First-principles data

Co₂MnO₆ [P1̄, No. 2]
functional: r²SCAN+U+rVV10
electric field gradient Vzz at Co: 11.9 ×10²¹ V/m²
cobalt electric field gradient (EFG) asymmetry parameter: 0.91
unsigned quadrupole coupling constant (QCC) of Co: 121 MHz
highest Co NQR frequency: 23.6 MHz
electric field gradient Vzz at Mn: 2.15 ×10²¹ V/m²
manganese electric field gradient (EFG) asymmetry parameter: 0.58

Ti₂AlC [R3̄m, No. 166]
functional: r2SCAN meta-GGA
electric field gradient Vzz at Ti: 2.53 ×10²¹ V/m²
titanium electric field gradient (EFG) asymmetry parameter: 0.00
unsigned quadrupole coupling constant (QCC) of Ti: 15.1 MHz
highest Ti NQR frequency: 3.24 MHz
electric field gradient Vzz at Al: -4.86 ×10²¹ V/m²
aluminum electric field gradient (EFG) asymmetry parameter: 0.00

TlAl₃(BO₃)₄ [R32, No. 155]
functional: r2SCAN meta-GGA
electric field gradient Vzz at Tl: -6.09 ×10²¹ V/m²
thallium electric field gradient (EFG) asymmetry parameter: 0.00
electric field gradient Vzz at Al: -0.31 ×10²¹ V/m²
aluminum electric field gradient (EFG) asymmetry parameter: 0.53
unsigned quadrupole coupling constant (QCC) of Al: 1.10 MHz
highest Al NQR frequency: 0.315 MHz

Ca4Mn3SbO12 [P-1]
functional: r²SCAN+U
electric field gradient Vzz at Sb: -0.99 ×10²¹ V/m²
antimony electric field gradient (EFG) asymmetry parameter: 0.77
unsigned quadrupole coupling constant (QCC) of Sb: 13.0 MHz
highest Sb NQR frequency: 3.57 MHz

KCu₂H₃ [Cmcm, No. 63]
functional: r2SCAN meta-GGA
electric field gradient Vzz at K: 0.99 ×10²¹ V/m²
potassium electric field gradient (EFG) asymmetry parameter: 0.88
unsigned quadrupole coupling constant (QCC) of K: 1.44 MHz
highest K NQR frequency: 0.810 MHz
electric field gradient Vzz at Cu: 7.41 ×10²¹ V/m²
copper electric field gradient (EFG) asymmetry parameter: 1

strontium manganese diphosphate [P2₁/c, No. 14]
functional: r²SCAN+U
electric field gradient Vzz at Sr: 2.34 ×10²¹ V/m²
strontium electric field gradient (EFG) asymmetry parameter: 0.45
unsigned quadrupole coupling constant (QCC) of Sr: 17.3 MHz
highest Sr NQR frequency: 2.83 MHz
electric field gradient Vzz at Mn: 6.36 ×10²¹ V/m²
manganese electric field gradient (EFG) asymmetry parameter: 0.35

NiRhSn₄ [I4/mcm, No. 140]
functional: r2SCAN meta-GGA
electric field gradient Vzz at Ni: -2.19 ×10²¹ V/m²
nickel electric field gradient (EFG) asymmetry parameter: 0.00
unsigned quadrupole coupling constant (QCC) of Ni: 8.56 MHz
highest Ni NQR frequency: 4.28 MHz
electric field gradient Vzz at Rh: -0.72 ×10²¹ V/m²
rhodium electric field gradient (EFG) asymmetry parameter: 0.00

Ca₂GaSnN [P2₁/m, No. 11]
functional: r2SCAN meta-GGA
electric field gradient Vzz at N: 1.63 ×10²¹ V/m²
nitrogen electric field gradient (EFG) asymmetry parameter: 0.69
unsigned quadrupole coupling constant (QCC) of N: 0.808 MHz
highest N NQR frequency: 0.745 MHz